When BaCa<sub>2</sub>In<sub>6</sub>O<sub>12</sub> in P-6 is calculated with DFT (r2SCAN), the main Raman peak position is 531 cm^-1, the area percentage of the strongest Raman peak is 21, the scattering efficiency of the strongest Raman line is 44 ×10⁻⁹ per cm per sr, the sum of the scattering efficiencies of all Raman lines is 210 ×10⁻⁹ per cm per sr and the average ion-clamped dielectric constant is 4.23. When Na<sub>2</sub>ZnSiO<sub>4</sub> in Pc is calculated with DFT (r2SCAN), the main Raman peak position is 394 cm^-1, the area percentage of the strongest Raman peak is 34, the scattering efficiency of the strongest Raman line is 24 ×10⁻⁹ per cm per sr, the sum of the scattering efficiencies of all Raman lines is 71 ×10⁻⁹ per cm per sr and the average ion-clamped dielectric constant is 2.63. When AlN is calculated with DFT (r2SCAN), the main Raman peak position is 664 cm^-1, the area percentage of the strongest Raman peak is 47 and the average ion-clamped dielectric constant is 4.20. Measurements on AlN (P63mc) find an electronic permittivity of 4.6. We ran r2SCAN+rVV10 and r2SCAN on W<sub>2</sub>MoS<sub>6</sub> in P-6m2 and found that its main Raman peak position is 356 cm^-1, its area percentage of the strongest Raman peak is 40, its scattering efficiency of the strongest Raman line is 1200 ×10⁻⁹ per cm per sr, its sum of the scattering efficiencies of all Raman lines is 3100 ×10⁻⁹ per cm per sr and its average ion-clamped dielectric constant is 10.49. When MgCu2-type ZrZn<sub>2</sub> is calculated with DFT (r2SCAN), the main Raman peak position is 158 cm^-1.